First-principles data

When ZnPo [F-43m] is calculated with r2SCAN+rVV10, the volume of the unit cell is 248.6 Å³ and the number of formula units Z is 4.
When PtAgIr3 [R3m] is calculated with PET-OMAD-S (machine-learned potential), the cell volume V (hexagonal axes, Z = 3) is 220.1 Å³.
We ran r2SCAN+rVV10 on potassium lanthanum sulfide (KLaS2) [P-3m1] and found that its cell volume V is 116.8 Å³ and its number of formula units Z is 1.
When Ge3TaC [Pm-3m] is calculated with HSE06, the unit-cell volume is 75.45 Å³ and the number of formula units Z is 1.
We ran PET-MAD-S 1.6 (machine-learned potential) on Ti2V4TaNbSi8 [Amm2] (remark: doubtful: it relaxed to a cell whose proportions differ from the given one's by over 8%) and found that its conventional cell volume is 450.3 Å³ and its number of atoms in the cell is 32.
We ran r²SCAN on Ca4AlTi3Si4O19F [P-1] and found that its conventional cell volume (Z = 2) is 725.1 Å³.
When 4H-Ag [P63/mmc] is calculated with GGA-PBE, the volume of the conventional unit cell is 71.53 Å³ and the number of atoms in the cell is 4.
When Hf29TiO32N18 [Cm] is calculated with r²SCAN, the volume of the unit cell is 2214 Å³, the number of formula units Z is 2 and the volume per atom is 13.84 Å³.
When BaZrTe6 [Amm2] is calculated with PBE+D3(BJ), the unit-cell volume is 484.8 Å³ and the number of formula units Z is 2.
When MoTaO4 [P-42_1m] is calculated with GGA-PBE, the unit cell volume (Z = 2) is 138.4 Å³ and the volume per atom is 11.53 Å³.
When SrAg2P2 [I4/mmm] is calculated with GGA-PBEsol, the cell volume V is 193.2 Å³, the number of formula units Z is 2 and the volume per atom is 19.32 Å³.
We ran GGA-PBEsol on In5Sn [Cmmm] and found that its unit cell volume (12 atoms) is 309.0 Å³ and its volume per atom is 25.75 Å³.